DFT results

Compound & Space group & Functional & Remark & Result \\
\hline
W3Re & Cmmm & DFT-r2SCAN & - & volume of the unit cell (Z = 2) 125.0 Å³; volume per atom 15.63 Å³ \\
Ti3Co3Si2Ge & P-6, #174 & DFT-PBE & - & volume of the unit cell (9 atoms) 118.9 Å³; volume per atom 13.21 Å³ \\
PtGe3Se2Te2 & C2/m & DFT-PBEsol & - & volume of the unit cell (16 atoms) 351.2 Å³ \\
Sr2GaS3 & C2/m, #12 & r2SCAN+rVV10 & - & volume of the unit cell (24 atoms) 639.4 Å³ \\
cubic dipotassium hexabromorhenate & - & DFT-r2SCAN & not the ground state & volume of the unit cell (Z = 4) 1142 Å³; volume per atom 31.73 Å³ \\
NdNiBN & P4/nmm, #129 & DFT-r2SCAN & - & volume of the unit cell (8 atoms) 99.12 Å³ \\
TbNiIn & P-62m & DFT-PBE & - & volume of the unit cell (9 atoms) 184.7 Å³ \\
CuBe2O2F & R-3m & DFT-r2SCAN & - & volume of the unit cell (hexagonal axes, Z = 3) 151.2 Å³ \\
InGa3Al2P6 & P3m1, #156 & PET-OMAD-S (machine-learned potential) & - & volume of the unit cell 253.0 Å³; number of atoms in the cell 12 \\
Y2FeRu3As2P2 & C2, #5 & HISS+SOC & - & volume of the unit cell 312.3 Å³; number of formula units Z 2 \\
LaMn2Sb2 & P-3m1, #164 & DFT-HSE06 & - & volume of the unit cell 137.0 Å³; number of formula units Z 1 \\
ScNbSi4 & I4/mmm, #139 & PET-OMat-S (machine-learned potential) & - & volume of the unit cell 212.1 Å³; number of formula units Z 2; volume per atom 17.68 Å³ \\
Hf4TlInC2 & P-6m2, #187 & DFT-r2SCAN & - & volume of the unit cell (8 atoms) 141.4 Å³ \\
AcSb & Fm-3m, #225 & r2SCAN+rVV10 & - & volume of the unit cell (8 atoms) 310.6 Å³ \\
LiRhGa2 & Fm-3m & PET-MAD-S 1.6 (machine-learned potential) & - & volume of the unit cell 218.2 Å³; number of atoms in the cell 16 \\
Dy7InI8Cl16 & P2, #3 & optB86b-vdW & - & volume of the unit cell 1076 Å³; number of formula units Z 1 \\
Mg2SiO4 (dimagnesium silicate) & P-3m1, #164 & DFT-r2SCAN & - & volume of the unit cell (14 atoms) 145.9 Å³ \\
Nb2O5 (diniobium pentoxide) & I4/mmm, #139 & DFT-PBEsol & - & volume of the unit cell (14 atoms) 262.7 Å³; volume per atom 18.77 Å³ \\
Ti2SiTe2 & R-3m & optB86b-vdW & - & volume of the unit cell (hexagonal axes) 330.6 Å³; number of atoms in the cell 15 \\
CaFe2O4-type strontium indium oxide & - & r2SCANh & - & volume of the unit cell 368.8 Å³; number of atoms in the cell 28 \\
laffittite (AgHgAsS3) & - & DFT-PBE & - & volume of the unit cell 566.6 Å³; number of atoms in the cell 24 \\
PbSnO3 & R32 & MACE-MPA-0 (machine-learned potential) & - & volume of the unit cell (hexagonal axes, 30 atoms) 463.3 Å³; volume per atom 15.44 Å³ \\
Sc2Ag3Ge3 & Amm2 & DFT-r2SCAN & - & volume of the unit cell 582.4 Å³; number of formula units Z 4 \\
post-perovskite diiron trioxide & - & r2SCAN+U & - & volume of the unit cell (Z = 4) 191.2 Å³ \\